Computed values

[r²SCAN with HSE06 band edges] 3C-SiC(110) covered by Cr3Ge (remark: this method failed its lab check): n-type Schottky barrier height = 0.87 eV, p-type Schottky barrier height = 1.35 eV
[r²SCAN] ZrMn6GaGe5 (P-6m2, hexagonal): formation energy per atom = -0.27 eV/atom
[r²SCAN] InAl3As4 (P-43m), (100) surface, ending in In (out of InAl) over 2 As, from the bulk band edges: surface IP = 4.84 eV
[vdW-DF2] Y3Ru2Ni(110) surface (P4/mmm, tetragonal), 9.5 Å thick layer: work function φ = 3.17 eV